First-principles data

MnInO3 (P6_3/mmc, no. 194), Mn 2p, reference: ferromagnetic MnP, in space group 62 by r²SCAN => initial-state contribution to the binding energy shift 0.06 eV
rock-salt NbC (Fm-3m, no. 225) by HSE => D(E) averaged from about 0.4 eV below to about 0.4 eV above EF 0.316 states/eV per atom
LaP2 (Cc, no. 9) by HSE => computed energy band gap 1.02 eV
Ba6Co2ON6 (R-3, no. 148) by r²SCAN => average volume per atom 20.8 Å³/atom
Mo3CrAl2C2 (P3m1, no. 156), under +2.25% shear between [1-100] and [11-20] by r²SCAN => D(E) averaged from about 0.2 eV below to about 0.2 eV above EF 0.579 states/eV per atom, E(ε) − E(0) 2.712 meV per atom, τ_shear 2.999 GPa
Cd3Te2Se (Cc, no. 9) by r2SCAN + SOC (remark: The undoped crystal's own electrons and holes change the coefficient by 10 μV/K or more up to 10¹⁸ per cm³ at 900 K, and the second set's often at heavier doping and lower temperature too. Those values hang on the gap, and on giving electrons and holes the same relaxation time. r2SCAN usually makes a gap too narrow. HSE06 gives these bands a gap of 1.23 eV) => intrinsic electrical conductivity in the most conductive direction divided by the relaxation time at 600 K 0.00063 ×10¹⁸ per Ω m s, intrinsic electrical conductivity in the most conductive direction divided by the relaxation time at 900 K 0.021 ×10¹⁸ per Ω m s, undoped electrical conductivity normalised by relaxation time τ (second principal axis, 600 K) 0.00061 ×10¹⁸ per Ω m s, undoped electrical conductivity normalised by relaxation time τ (second principal axis, 900 K) 0.020 ×10¹⁸ per Ω m s, relaxation-time-normalized conductivity at 600 K (undoped, third-highest principal value) 0.00061 ×10¹⁸ per Ω m s, relaxation-time-normalized conductivity at 900 K (undoped, third-highest principal value) 0.020 ×10¹⁸ per Ω m s
Rb2NaInCl6 (Fm-3m, no. 225) by r2SCAN+rVV10 => shortest In–Cl distance 2.50 Å, shortest Na–Cl distance 2.67 Å, shortest Rb–Cl distance 3.66 Å
GaS (P-6m2, no. 187) by r2SCAN and r2SCAN+rVV10 (remark: signs depend on the cell's orientation) => ionic part of the EO coefficient r22 -0.02 pm/V
Nb2As (I4/mmm, no. 139) by GGA-PBEsol (remark: without LO-TO splitting) => highest phonon wavenumber at q = 0 (without LO–TO splitting) 299 cm⁻¹
Ba2RuOF6 (Cc) by r²SCAN => 5p orbital population per Ba atom (occupied states) 5.9, Ba 5p-band center vs. VBM (occupied states) -11.26 eV, 4d orbital population per Ru atom (occupied states) 5.9, Ru 4d-band center vs. VBM (occupied states) -3.41 eV, 2p orbital population per O atom (occupied states) 4.7, O 2p-band center vs. VBM (occupied states) -5.17 eV
FrIn3Cl8 (P-3m1, no. 164) by r2SCAN+rVV10 => electron band mass 0.52 m₀
Ag2HgGeS4 (Pc, no. 7) by HSE => computed smallest direct gap 1.54 eV, computed band-gap energy (incl. SOC) 1.53 eV, computed smallest direct gap including spin–orbit coupling (SOC) 1.53 eV
Rb2LiVS4 (Fddd, no. 70) by r2SCAN+rVV10 and r2SCAN => electron polaron coupling constant α 3.95, electron polaron binding energy Ep 88 meV, polaron mass for electrons 4.4 m₀, mean LO phonon frequency ωLO 21 meV
Mg2Al2Te2S3 (P-3m1, no. 164), hole carriers by HSE06 + SOC => Seebeck coefficient α for a doping density of 1e+18/cm³ at room temperature 407 μV/K, Seebeck coefficient α for a doping density of 1e+19/cm³ at room temperature 213 μV/K, Seebeck coefficient α for a doping density of 1e+20/cm³ at room temperature 74 μV/K
Zr2CrAu (Fm-3m, no. 225) by HSE (remark: doubtful: a missing or small moment may come from starting with too little spin, or none; without LO-TO splitting) => highest phonon wavenumber at q = 0 (without LO–TO splitting) 196 cm⁻¹
SrMgS2O8 (R-3, no. 148) by r²SCAN => elastic modulus C33 85.98 GPa, elastic modulus C44 46.82 GPa, ν_VRH 0.231, polycrystalline longitudinal sound velocity 5.830 km/s, aggregate shear-wave velocity VS 3.449 km/s, ΘD (elastic) 501.2 K
MgHg3S4 (P-43m) by r2SCAN+rVV10 shifted to the HSE06 gap => α at 589 nm (direct transitions only) 7.3 per μm, theoretical maximum power conversion efficiency of a 0.5 μm thick solar cell from direct absorption 32.6 %
Fm-3m ThP(100) on Fm-3m RbF(100) by r2SCAN+rVV10 with HSE06 band edges (remark: this method failed a lab check: a barrier's change between two metals on one substrate) => barrier height ΦBn 0.39 eV, barrier height ΦBp 7.35 eV
CuAlTiS4 (Imma), at 300 K by r²SCAN => lattice contribution to the thermal conductivity parallel to a 5.5 W m⁻¹ K⁻¹, κL,b 4.6 W m⁻¹ K⁻¹, lattice thermal conductivity κl in the c direction 4.1 W m⁻¹ K⁻¹
In3SCl7 (P3m1) by r2SCAN+rVV10 shifted to the HSE06 gap => n∞ 1.93, ε∞ 3.72, n(589 nm) 1.98, long-wavelength Δn 0.038, birefringence Δn at 589 nm 0.041, Abbe number Vd 27
Ti(0001) on rock salt-structured LiF(001) by r2SCAN+rVV10 => vertical distance across the interface 2.44 Å
ZnCoCm2O6 (R-3, no. 148) by r2SCAN+U => electron density-of-states effective mass 4.0 m₀, effective density of states in the conduction band at room temperature 2e+20 cm^-3, CB1–CB2 separation within the CBM spin channel 0.20 eV, effective mass of holes 8.3 m₀, m*_DOS,h 19 m₀, effective density of states for holes at room temperature 2.1e+21 cm^-3
ScHfNi2Sn2 (P3m1, no. 156) by r²SCAN => scandium electric field gradient (Vzz) -0.41 ×10²¹ V/m², scandium electric field gradient (EFG) asymmetry parameter 0.00, Sc quadrupolar coupling magnitude 2.20 MHz, highest Sc NQR frequency 0.472 MHz, hafnium electric field gradient (Vzz) 0.23 ×10²¹ V/m², hafnium electric field gradient (EFG) asymmetry parameter 0.00
GeIn2Te4 (R-3m, no. 166) by rVV10 => softest optical mode frequency at q = 0 (negative if unstable) -56.92 cm⁻¹